Simulation summary

compound  symmetry  case  theory  remark  result
Li2PO2N  Cmc21  electrons  r²SCAN with spin–orbit coupling  -  (PF/τ)_max (300 K) 3.2 ×10¹⁰ W/(m K² s); (PF/τ)_max (600 K) 12 ×10¹⁰ W/(m K² s); (PF/τ)_max (900 K) 28 ×10¹⁰ W/(m K² s)
Mo$_{3}$Se$_{4}$S$_{2}$  P3m1  valence-band holes  HSE06 with spin–orbit coupling  -  (PF/τ)_max (300 K) 8.3 ×10¹⁰ W/(m K² s); (PF/τ)_max (600 K) 17 ×10¹⁰ W/(m K² s); (PF/τ)_max (900 K) 30 ×10¹⁰ W/(m K² s)
MoSc$_{2}$Ba$_{3}$O$_{9}$  P$\bar{3}$m1  valence-band holes  r²SCAN with spin–orbit coupling  -  (PF/τ)_max (300 K) 27 ×10¹⁰ W/(m K² s); (PF/τ)_max (600 K) 46 ×10¹⁰ W/(m K² s); (PF/τ)_max (900 K) 54 ×10¹⁰ W/(m K² s)
Sr3InRhO6  R-3c  holes  HSE06 with spin–orbit coupling  -  (PF/τ)_max (300 K) 15 ×10¹⁰ W/(m K² s); (PF/τ)_max (600 K) 16 ×10¹⁰ W/(m K² s); (PF/τ)_max (900 K) 16 ×10¹⁰ W/(m K² s)
selenium monosulfide  C2  negative charge carriers (e⁻)  HSE06 with spin–orbit coupling  -  (PF/τ)_max (300 K) 18 ×10¹⁰ W/(m K² s); (PF/τ)_max (600 K) 45 ×10¹⁰ W/(m K² s); (PF/τ)_max (900 K) 78 ×10¹⁰ W/(m K² s)
V$_{2}$SnCaO$_{8}$  C2/m  negative charge carriers (e⁻)  r²SCAN with spin–orbit coupling  -  (PF/τ)_max (300 K) 17 ×10¹⁰ W/(m K² s); (PF/τ)_max (600 K) 27 ×10¹⁰ W/(m K² s); (PF/τ)_max (900 K) 30 ×10¹⁰ W/(m K² s)
HgC$_{12}$N$_{6}$H$_{8}$Br$_{2}$  P$\bar{1}$  negative charge carriers (e⁻)  r²SCAN with spin–orbit coupling  The undoped crystal's own electrons and holes change the coefficient by 10 μV/K or more up to 10¹⁸ per cm³ at 900 K, and the second set's often at heavier doping and lower temperature too. Those values hang on the gap, and on giving electrons and holes the same relaxation time. r2SCAN usually makes a gap too narrow. HSE06 gives these bands a gap of 2.51 eV  (PF/τ)_max (300 K) 7.0 ×10¹⁰ W/(m K² s); (PF/τ)_max (600 K) 7.4 ×10¹⁰ W/(m K² s); (PF/τ)_max (900 K) 6.3 ×10¹⁰ W/(m K² s)
Sn$_{2}$CaS$_{3}$  I4/mmm  negative charge carriers (e⁻)  HSE06 with spin–orbit coupling  -  (PF/τ)_max (300 K) 13 ×10¹⁰ W/(m K² s); (PF/τ)_max (600 K) 24 ×10¹⁰ W/(m K² s); (PF/τ)_max (900 K) 37 ×10¹⁰ W/(m K² s)
Ga$_{2}$CaAs$_{2}$O$_{7}$  R32  negative charge carriers (e⁻)  HSE06 with spin–orbit coupling  -  (PF/τ)_max (300 K) 14 ×10¹⁰ W/(m K² s); (PF/τ)_max (600 K) 25 ×10¹⁰ W/(m K² s); (PF/τ)_max (900 K) 30 ×10¹⁰ W/(m K² s)
InAuSe$_{2}$  I$\bar{4}$2m  valence-band holes  r²SCAN with spin–orbit coupling  -  (PF/τ)_max (300 K) 11 ×10¹⁰ W/(m K² s); (PF/τ)_max (600 K) 25 ×10¹⁰ W/(m K² s); (PF/τ)_max (900 K) 31 ×10¹⁰ W/(m K² s)
tetragonal cesium azide  I4/mcm  negative charge carriers (e⁻)  r²SCAN with spin–orbit coupling  -  (PF/τ)_max (300 K) 16 ×10¹⁰ W/(m K² s); (PF/τ)_max (600 K) 43 ×10¹⁰ W/(m K² s); (PF/τ)_max (900 K) 67 ×10¹⁰ W/(m K² s)
Ru$_{2}$BaGe$_{2}$  Fddd  negative charge carriers (e⁻)  r²SCAN with spin–orbit coupling  The undoped crystal's own electrons and holes change the coefficient by 10 μV/K or more up to 10²¹ per cm³ at 300 K, up to 10²¹ at 600 K and up to 10²¹ at 900 K, and the second set's often at heavier doping and lower temperature too. Those values, of which some even have their sign reversed, hang on the overlap, and on giving electrons and holes the same relaxation time. HSE06 gives these bands no gap  (PF/τ)_max (300 K) 2.4 ×10¹⁰ W/(m K² s); (PF/τ)_max (600 K) 2.6 ×10¹⁰ W/(m K² s); (PF/τ)_max (900 K) 2.9 ×10¹⁰ W/(m K² s)
tantala  C2/m  valence-band holes  r²SCAN with spin–orbit coupling  -  (PF/τ)_max (300 K) 12 ×10¹⁰ W/(m K² s); (PF/τ)_max (600 K) 31 ×10¹⁰ W/(m K² s); (PF/τ)_max (900 K) 47 ×10¹⁰ W/(m K² s)
SnBe$_{2}$GeP$_{4}$  I$\bar{4}$  negative charge carriers (e⁻)  HSE06 with spin–orbit coupling  -  highest power factor normalised by the relaxation time at 300 K with a Seebeck coefficient of magnitude no less than 100 microvolts per K 7.2 ×10¹⁰ W/(m K² s); highest power factor normalised by the relaxation time at 600 K with a Seebeck coefficient of magnitude no less than 100 microvolts per K 33 ×10¹⁰ W/(m K² s)
RhAsTe  P2$_{1}$3  negative charge carriers (e⁻)  r²SCAN with spin–orbit coupling  The undoped crystal's own electrons and holes change the coefficient by 10 μV/K or more up to 10¹⁸ per cm³ at 600 K and up to 10²⁰ at 900 K, and the second set's often at heavier doping and lower temperature too. Those values, of which some even have their sign reversed, hang on the gap, and on giving electrons and holes the same relaxation time. r2SCAN usually makes a gap too narrow. HSE06 gives these bands a gap of 0.96 eV  (PF/τ)_max (300 K) 26 ×10¹⁰ W/(m K² s); (PF/τ)_max (600 K) 72 ×10¹⁰ W/(m K² s); (PF/τ)_max (900 K) 110 ×10¹⁰ W/(m K² s)
SrCa6O(PO4)4  R-3m  electrons  r²SCAN with spin–orbit coupling  -  (PF/τ)_max (300 K) 3.1 ×10¹⁰ W/(m K² s); (PF/τ)_max (600 K) 8.1 ×10¹⁰ W/(m K² s); (PF/τ)_max (900 K) 13 ×10¹⁰ W/(m K² s)
ordered Sr$_{0.75}$Ca$_{0.25}$S  Cmmm  valence-band holes  r²SCAN with spin–orbit coupling  -  highest power factor normalised by the relaxation time at 300 K with a Seebeck coefficient of magnitude no less than 100 microvolts per K 10 ×10¹⁰ W/(m K² s)
antiperovskite BiSr$_{3}$N  -  negative charge carriers (e⁻)  HSE06 with spin–orbit coupling  -  (PF/τ)_max (300 K) 4.7 ×10¹⁰ W/(m K² s); (PF/τ)_max (600 K) 14 ×10¹⁰ W/(m K² s); (PF/τ)_max (900 K) 29 ×10¹⁰ W/(m K² s)
ordered CdSe$_{0.5}$S$_{0.5}$  P$\bar{4}$m2  valence-band holes  r²SCAN with spin–orbit coupling  -  highest power factor normalised by the relaxation time at 300 K with a Seebeck coefficient of magnitude no less than 100 microvolts per K 8.3 ×10¹⁰ W/(m K² s)
La2BiCuS5  Pnma  holes  r²SCAN with spin–orbit coupling  The undoped crystal's own electrons and holes change the coefficient by 10 μV/K or more up to 10¹⁸ per cm³ at 900 K, and the second set's often at heavier doping and lower temperature too. Those values hang on the gap, and on giving electrons and holes the same relaxation time. r2SCAN usually makes a gap too narrow. HSE06 gives these bands a gap of 1.56 eV  (PF/τ)_max (300 K) 6.9 ×10¹⁰ W/(m K² s); (PF/τ)_max (600 K) 13 ×10¹⁰ W/(m K² s); (PF/τ)_max (900 K) 16 ×10¹⁰ W/(m K² s)
V2MoO8  Cmm2  holes  HSE06 with spin–orbit coupling  -  (PF/τ)_max (300 K) 13 ×10¹⁰ W/(m K² s); (PF/τ)_max (600 K) 25 ×10¹⁰ W/(m K² s); (PF/τ)_max (900 K) 38 ×10¹⁰ W/(m K² s)